Calculated properties

According to DFT (r2SCAN), CoIr<sub>3</sub> (Pmmm) has a Co-3d N(E<sub>F</sub>) per eV per Co atom of 0.89 and an Ir-5d N(E<sub>F</sub>) per eV per Ir atom of 0.72.
According to DFT-PBEsol, Nb<sub>4</sub>MoCo<sub>3</sub> (P4/mmm) has a D<sub>calc</sub> of 9.302 g/cm3, a mean nearest-neighbour (NN) spacing of 2.647 Å, a lattice constant a of 3.172 Å, a lattice constant c of 11.43 Å and a mean Nb–neighbor distance (14 nearest neighbors) of 2.835 Å.
According to r2SCAN+rVV10, C8H12BrNO3 (P1) has a C45 of 1.2 GPa, a C46 of 0.7 GPa and a C56 of -0.1 GPa.
According to DFT (r2SCAN), ordered Hf<sub>0.5</sub>Ti<sub>0.5</sub>O<sub>2</sub> (C2/c) has a D<sub>calc</sub> of 7.66 g/cm3 and an atomization energy per atom of 7.29 eV per atom. When Hf0.5Ti0.5O2 (Pbcn) is measured, the density is 7.21 g/cm³.